When C_La in hexagonal lanthanum oxide is calculated with HSE06 (remark: C_La can rearrange into a lower defect; the host may rearrange around C_La(-4)), the net magnetic moment of the defect with charge -4 is 1 μB.
We ran HSE06 on interstitial H next to interstitial O in diamond-cubic Ge (Fd-3m) and found that its net magnetic moment of the defect with charge +1 is 0 μB.
When the (C_O–C_O) defect complex in monoclinic zirconia is calculated with HSE06 (remark: C_O–C_O(+6) may not be converged; a level of C_O–C_O may be missing), the net magnetic moment of the defect with charge +6 is 0 μB.
When the (Sc_Mg–V_O) defect complex in magnesium oxide (#225) is calculated with HSE06, the net magnetic moment of the defect with charge +3 is 0 μB, the net magnetic moment of the defect with charge +2 is 1 μB, the net magnetic moment of the defect with charge +1 is 0 μB and the net magnetic moment of the defect with charge 0 is 1 μB.
When the (P_Te–V_Cd) defect complex in zinc-blende cadmium telluride is calculated with HSE06 (remark: the host may rearrange around P_Te–v_Cd(+1); P_Te–v_Cd can rearrange into a lower defect), the net magnetic moment of the defect with charge +1 is 0 μB.
We ran HSE06 on the (Ge_C–S_C) defect complex in diamond (carbon) and found that its net magnetic moment of the defect with charge +2 is 0 μB, its net magnetic moment of the defect with charge +1 is 1 μB, its net magnetic moment of the defect with charge 0 is 0 μB and its net magnetic moment of the defect with charge -1 is 1 μB.
We ran HSE06 on the (H_i–H_i) defect complex in anatase (titanium dioxide) and found that its net magnetic moment of the defect with charge +2 is 0 μB.
We ran HSE06 on the (Ge_Si–Sb_Si) defect complex in diamond cubic silicon (#227) and found that its net magnetic moment of the defect with charge +1 is 0 μB.
When the (Ge_Y–Ge_Y) defect complex in cubic yttrium oxide (#206) is calculated with HSE06 (remark: some electrons of Ge_Y–Ge_Y(-4) may be the host's own; the host may rearrange around Ge_Y–Ge_Y(-4)), the net magnetic moment of the defect with charge -4 is 0 μB.
When the (C_Ga–Mn_Ga) defect complex in wurtzite gallium nitride is calculated with HSE06, the net magnetic moment of the defect with charge +3 is 2 μB, the net magnetic moment of the defect with charge +2 is 3 μB, the net magnetic moment of the defect with charge +1 is 4 μB and the net magnetic moment of the defect with charge 0 is 5 μB.
When the (Mg_Ga–Zn_Ga) defect complex in zinc-blende gallium arsenide (#216) is calculated with HSE06, the net magnetic moment of the defect with charge -2 is 0 μB.
We ran HSE06 on the (Al_Ge–N_O) defect complex in α-quartz germanium dioxide (#152) and found that its net magnetic moment of the defect with charge +1 is 1 μB, its net magnetic moment of the defect with charge 0 is 2 μB, its net magnetic moment of the defect with charge -1 is 1 μB and its net magnetic moment of the defect with charge -2 is 0 μB.
When Mg on Si's site next to interstitial O in 4H-SiC (P63mc) is calculated with HSE06, the net magnetic moment of the defect with charge +1 is 1 μB, the net magnetic moment of the defect with charge 0 is 0 μB, the net magnetic moment of the defect with charge -1 is 1 μB and the net magnetic moment of the defect with charge -2 is 0 μB.
When the (N_O–N_O) defect complex in IGZO (#10) (ordered alloy) is calculated with HSE06 (remark: another spin is within 0.1 eV), the net magnetic moment of the defect with charge +2 is 2 μB.
When the (Mg_Hf–F_i) defect complex in monoclinic hafnium oxide (#14) is calculated with HSE06 (remark: Mg_Hf–F_i(-1) can rearrange into a lower defect; Mg_Hf–F_i can rearrange into a lower defect), the net magnetic moment of the defect with charge -1 is 0 μB.
When the (Ta_Mo–H_i) defect complex in 2H-molybdenum disulfide (#194) is calculated with HSE06, the net magnetic moment of the defect with charge 0 is 0 μB.